DFT results

We ran r²SCAN on CsBa3Ca12Nb16O48 (Fm-3, no. 202) and found that its heat of formation is -3.03 eV per atom. When Na2AuH5 (I4mm) is calculated with GGA-PBEsol, the elastic Debye temperature θ_D is 248.7 K. We ran r²SCAN on MgRhAu2 (I4/mmm) and found that its real part of the dielectric function at 633 nm is -3.9 and its imaginary part of the relative permittivity at 633 nm is 20. We ran r²SCAN on Bi3FeO7 (P21) and found that its Weiss temperature is -252 K. When Ti3NbN (Pm-3m, no. 221) is calculated with r²SCAN, the colour parameter L* is 79, the a* is 0.00, the b* coordinate in CIELAB colour space is 0.00 and the chroma C* is 0.00. We ran r2SCAN+U on Ba2TiMoO6 (I4/mmm, no. 139) and found that its distance to the convex hull is 6 meV per atom and its density is 6.47 g cm⁻³. We ran r²SCAN on MnPdSb4 (P2/m, no. 10) and found that its bulk elastic modulus is 64 GPa. We ran r2SCAN with HSE06 band edges on a La substitutional on Sr (La_Sr) in BaSr2F6 (I4/mmm, no. 139) (at the chemical potential limit most favorable to the defect) (remark: further charges may be stable) and found that its formation energy E_f of the defect with charge +1 for a Fermi level at the top of the valence band is -7.23 eV. When Sc5Si2Te2 (Cmce, no. 64) (non-spin-polarized) is calculated with r²SCAN, the cell volume per atom is 21.4 Å³/atom. When the (0001) surface of SrPt2Al (R-3m) (ending in Al over Sr and, on the other side, ending in Sr over 3 Pt) is calculated with r²SCAN, the mean surface excess energy per unit area is 0.97 J/m² and the isotropic part of the mean tensile surface stress is 1.8 N/m. We ran r2SCAN+rVV10 on AgHgNpCl6 (P312, no. 149) and found that its electron eff. mass (ab plane) is 0.52 m₀ and its electron effective mass along [001] is 0.40 m₀. We ran GGA-PBEsol on Al7P2As2Sb3 (I-4m2, no. 119) and found that its bulk elastic modulus is 66 GPa. When ZnSn2As3 (Cc, no. 9) is calculated with r2SCAN+rVV10, the plasma frequency is 2.78 eV, the root mean square (RMS) electron velocity on the Fermi surface is 4.83 ×10⁵ m/s, the ρ_0λ product is 32.2 ×10⁻¹⁶ Ω m², the smallest principal plasma frequency is 2.34 eV, the highest plasma frequency ω_p in any direction is 3.43 eV and the resistivity–mean free path product along the best axis is 22.1 ×10⁻¹⁶ Ω m². We ran r2SCAN+U with the gap of HSE06, with independent particles on orthorhombic Cr2Mo3O12 and found that its k (film, λ = 365 nm) is 0.00 and its 365 nm refractive index (RI) of the film is 2.20. When MgIr7 (Fm-3m, no. 225) is calculated with r²SCAN, the imaginary part of the dielectric constant due to interband transitions at 3 eV is 13 and the imaginary part of the dielectric constant due to interband transitions at 5 eV is 7.2. When Mg6ZnMnO8 (P4/mmm, no. 123) (T/K = 600) is calculated with r2SCAN+U, the κ_ph ∥ a is 9.6 W m⁻¹ K⁻¹, the κ_L along b is 9.6 W m⁻¹ K⁻¹ and the lattice thermal conductivity along the c axis is 9.8 W m⁻¹ K⁻¹. We ran r²SCAN on the (21-30) surface plane of 4H-ZnS (outermost layer ZnS, subsurface Zn2S2) and found that its γ_surf is 0.57 J/m². We ran r²SCAN on CdC7H2O6·3H2O (P1, no. 1) and found that its largest component of the Pockels tensor is 2.26 pm/V, its (n³r)_max is 12.1 pm/V and its max. EO figure of merit n³r/ε_r (ε_r parallel to the field) is 2.20 pm/V. When Rb2VIBr5 (Imm2) is calculated with r2SCAN+U+rVV10, the 4p orbital population per Br atom (occupied states) is 5.4 and the occupied Br 4p band center relative to the valence band maximum is -2.08 eV. When the (10-1) surface plane of ZrCr5P3 (P2_1/m, no. 11) (outermost layer Zr, subsurface 2 Cr) is calculated with r²SCAN, the local magnetic moment of the topmost Cr atoms is 3.17 μ_B. When SrAg3As2 (C2/m, no. 12) is calculated with HSE, the calculated E_g is 0.00 eV. When ZnMnF6 (P312, no. 149) is calculated with MACE-MPA-0 (machine-learned potential), the G_VRH is 32.63 GPa, the modulus of elasticity (Hill average) is 83.01 GPa, the elastic tensor component C11 is 93.13 GPa, the elastic tensor component C12 is 38.69 GPa, the elastic tensor component C13 is 42.15 GPa and the elastic tensor component C33 is 117.7 GPa. We ran r2SCAN+rVV10 on C21H15N3O (P-1, no. 2) and found that its average electron effective mass is 19.00 m₀. We ran r²SCAN on Ca2ZnAsP (Cmc21) and found that its C11 is 134 GPa, its C12 is 35.3 GPa, its C13 is 32.1 GPa, its C22 is 95.9 GPa, its C23 is 35.4 GPa and its C33 is 79.7 GPa.